First-principles data

DFT (r2SCAN) gives Mg6Sn2Ge (P-3m1) a unit cell volume of 219.1 Å³ and a number of atoms in the cell of 9.
DFT (r2SCAN) predicts that Ba2TaSb3 (Pnma) has a unit cell volume of 901.9 Å³ and a number of atoms in the cell of 24.